Computed values

Q: What does r2SCAN give for CrMoAs4 [P-3m1] (2 + 2 superlattice)?
A: The formation energy is -0.07 eV/atom.

Q: What does mBEEF give for Bi₂OS₂ [Ibam]?
A: The formation energy is -0.57 eV/atom.

Task: estimate the r2SCAN result for Cs₄KPb₃F₁₂ (cesium potassium lead fluoride) [Im-3m].
Answer: formation energy -2.69 eV/atom

Task: estimate the r2SCAN+rVV10 result for alpha-tin(II) oxide [P4/nmm].
Answer: formation energy -1.43 eV/atom
Measurements on it find a formation enthalpy of -68.4 kcal/mol (single crystal, 298 K).